Computed values

Crystal	Space group	Theory	Result
Ga5P3Sb2	R3m	HISS	conventional cell volume (hexagonal axes) 694.6 Å³; number of formula units Z 3
Nb3W2	I4/mmm	BLYP	volume of the conventional unit cell (10 atoms) 179.7 Å³
bromine monochloride	Cmcm	r2SCAN+rVV10	unit cell volume 224.9 Å³; number of formula units Z 4; volume per atom 28.11 Å³
cubic rhenium trioxide	-	revPBE	volume of the unit cell 54.27 Å³; number of formula units Z 1; volume per atom 13.57 Å³
AuCuMn$_2$Sb$_2$	Cm	DFT-PBE	unit cell volume 246.6 Å³; number of atoms in the cell 12; volume per atom 20.55 Å³
ZnBi$_2$Te	R3m	vdW-DF2	unit-cell volume (hexagonal axes) 476.2 Å³; number of atoms in the cell 12; volume per atom 39.68 Å³
W4Si8N16Se3	Pc	r2SCAN+rVV10	unit cell volume (Z = 2) 847.5 Å³
Cs2ScAlTe4	C2	DFT (LDA)	cell volume V 624.9 Å³; number of atoms in the cell 16; volume per atom 39.06 Å³
Al4Sb3As	Pm-3m	PET-OMat-S (machine-learned potential)	unit cell volume (8 atoms) 181.1 Å³
CsHfReN$_4$	R$\bar{3}$m	DFT-r2SCAN	conventional cell volume (hexagonal axes) 943.3 Å³; number of atoms in the cell 42; volume per atom 22.46 Å³
Be2TeSe	Pna21	HSE06+D3	volume of the conventional unit cell 299.2 Å³; number of atoms in the cell 16; volume per atom 18.70 Å³
Ba2UMnO6	Fm-3m	SOGGA	conventional cell volume (40 atoms) 580.9 Å³; volume per atom 14.52 Å³
CsCl-type ScAl	-	DFT-r2SCAN	unit cell volume 38.28 Å³; number of formula units Z 1; volume per atom 19.14 Å³
ordered CdTe$_{0.5}$S$_{0.5}$	I$\bar{4}$2d	DFT-r2SCAN	volume of the conventional unit cell (16 atoms) 478.7 Å³
Hf$_6$CrRu$_5$	Immm	DFT-r2SCAN	unit cell volume 405.8 Å³; number of atoms in the cell 24
ordered Cd$_{0.25}$Mg$_{0.25}$Zn$_{0.5}$Te	I$\bar{4}$	DFT-PBEsol	unit-cell volume (16 atoms) 491.3 Å³